Within r²SCAN+SOC, orthorhombic W₂NbHfC₄ (Cmmm) is found to have a unit cell volume of 176.0 Å³ and a number of formula units Z of 2. Within PET-OMAD-S (machine-learned potential), cubic Cs₄I₃F (Pm3̄m) is found to have a unit cell volume (Z = 1) of 407.6 Å³. W2S3O3 (C2/m) was studied in HSEsol, where its cell volume (Z = 2) equals 329.7 Å³ and its volume per atom equals 20.61 Å³. orthorhombic scandium oxide chloride (ScOCl) (Pmmn) was studied in r²SCAN+rVV10, where its unit-cell volume equals 110.5 Å³ and its number of atoms in the cell equals 6. monoclinic Hf₂Te₃Se₅ (Pm) was studied in optB88-vdW, where its cell volume equals 282.2 Å³ and its number of atoms in the cell equals 10. Within DFT (PBEsol), rhombohedral GaZn₃ScSe₆ (R3m) is found to have a volume of the conventional unit cell (hexagonal axes) of 761.1 Å³ and a number of atoms in the cell of 33. PbCaZr2O6 (I-42m) was studied in MS2, where its volume of the unit cell (Z = 2) equals 270.2 Å³. tetragonal WO₂Cl (P4/mmm) was studied in PET-OMat-S (machine-learned potential), where its unit-cell volume equals 75.19 Å³ and its number of atoms in the cell equals 4. monoclinic Hg₂P₃Cl (C2/c) was studied in r²SCAN+rVV10, where its volume of the unit cell equals 524.6 Å³, its number of atoms in the cell equals 24 and its volume per atom equals 21.86 Å³. Within GFN1-xTB (tight binding), In3GaAlP5 (R3m) is found to have a volume of the unit cell (hexagonal axes) of 735.6 Å³, a number of formula units Z of 3 and a volume per atom of 24.52 Å³. Within HSE06+D3, hexagonal helium (He) (P6₃/mmc) (remark: doubtful: two programs disagree under rVV10) is found to have a unit-cell volume of 26.68 Å³ and a number of atoms in the cell of 2. tetragonal ZnCdTe₂ (I4̄2d) was studied in HSE06+D3, where its volume of the unit cell equals 485.3 Å³ and its number of formula units Z equals 4. Within rSCAN, ScAlN2 (P3m1) is found to have a conventional cell volume of 49.16 Å³ and a number of formula units Z of 1. Within PET-OMat-S (machine-learned potential), FeMn3 (Pm-3m) is found to have a cell volume V of 45.11 Å³ and a number of formula units Z of 1. Y3In3ZrTe8 (R-3m) was studied in PET-OMAD-S (machine-learned potential), where its unit cell volume (hexagonal axes) equals 1470 Å³, its number of formula units Z equals 3 and its volume per atom equals 32.67 Å³. Within DFT (PBEsol), orthorhombic NiLa (Cmcm) is found to have a unit-cell volume (Z = 4) of 173.4 Å³ and a volume per atom of 21.67 Å³.